Crystal	Space group	Method	Remark	Result
Fe$_2$Co$_3$Ge	P$\bar{3}$m1, #164	rev-vdW-DF2	-	total magnetic moment 9.89 μB per formula unit
Rb$_2$Ba$_2$Mg$_7$Ga$_4$F$_{24}$	Fd$\bar{3}$m, #227	r2SCAN meta-GGA	-	net moment 0.00 μB/formula unit
CoPdNi	P3m1, #156	DFT (PBEsol)	another spin order may be lower	net magnetic moment 2.70 μB/formula unit
HfIrZnAl	F$\bar{4}$3m, #216	r2SCAN meta-GGA	-	magnetic moment 0.00 μB per formula unit
α-MnMoO$_4$	-	DFT (PBEsol)	in its own antiferromagnetic order	net moment per formula unit 0.00 μB
Li$_2$V$_3$SeO$_8$	R$\bar{3}$m, #166	PBE+U	another spin order may be lower	magnetic moment 5.00 μB per formula unit
Ti$_2$WS$_8$	Pm, #6	r²SCAN+rVV10	-	total magnetic moment 0.00 μB per formula unit
Bi$_6$Cr$_2$O$_{15}$	Ccc2, #37	r²SCAN+rVV10	-	magnetic moment 0.00 μB/formula unit
BaGa$_2$B$_2$O$_7$	Cmcm, #63	r2SCAN meta-GGA	-	magnetic moment 0.00 μB per formula unit
NpPu$_2$F$_{11}$	Ibam, #72	r²SCAN+U	-	magnetic moment 12.00 μB/formula unit
CaSc$_2$FeO$_6$	R$\bar{3}$, #148	MVS	another spin order may be lower	magnetic moment 4.0 μB/formula unit
SmCo2Ge2	I4/mmm	DFT (PBEsol)	other calculations of this phase find no net moment	total magnetization per formula unit 5.80 μB
VW$_4$	I4/m, #87	r2SCAN meta-GGA	-	net magnetisation 0.00 μB per formula unit
CoFe	Pmma, #51	HSE12	not the ground state	total spin moment per formula unit 4.85 μB
PdTa2S5	C2/m	DFT (PBE)	-	net moment 0.00 μB/formula unit
LaSb$_3$O$_9$	Cmcm, #63	r²SCAN+D4	-	total spin moment 0.00 μB per formula unit